{"compound": "BaSr5", "space_group": "C2/m, No. 12", "method": "DFT (r2SCAN)", "principal component of the electric field gradient at the barium site [×10²¹ V/m²]": -0.65, "Ba quadrupolar asymmetry parameter ηQ": 0.34, "Ba quadrupolar coupling constant CQ (absolute value) [MHz]": 3.73, "highest zero-field quadrupole resonance frequency of the Ba nuclei [MHz]": 1.90}
{"compound": "Cr3RhN", "space_group": "Pm-3m", "method": "DFT (r2SCAN)", "principal component of the electric field gradient at the chromium site [×10²¹ V/m²]": -5.17, "Cr quadrupolar asymmetry parameter ηQ": 0.18, "Cr quadrupolar coupling constant CQ (absolute value) [MHz]": 18.8, "highest zero-field quadrupole resonance frequency of the Cr nuclei [MHz]": 9.43, "principal component of the electric field gradient at the rhodium site [×10²¹ V/m²]": 0.91, "Rh quadrupolar asymmetry parameter ηQ": 0.00}